Simulation summary

Pu₂Mo₃Si₄ (P2₁/c, #14) / DFT (r2SCAN) / total spin moment 9.57 μB/formula unit
ZnMoTeO₆ (P2₁2₁2, #18) / DFT (r2SCAN) / total spin moment 0.00 μB/formula unit
Hf₂RuAl₃ (P6₃/mmc, #194) / DFT (r2SCAN) (remark: the magnetic order is undecided) / total spin moment 0.39 μB/formula unit
LiBePdBr₅ (Cm, #8) / r2SCAN+rVV10 / total spin moment 0.00 μB/formula unit
Al(SO₄)(OH) (C2/c, #15) / DFT (PBE) / total spin moment 0.00 μB/formula unit
EuCuAuGe2 (F222) / rMS-RPBEl (remark: another spin order may be lower) / total spin moment 6.81 μB/formula unit
BaPbO₃ (R3̄c, #167) / DFT (r2SCAN) / total spin moment 0.00 μB/formula unit
NbMn (Pm3̄m, #221) / DFT (r2SCAN) / total spin moment 0.00 μB/formula unit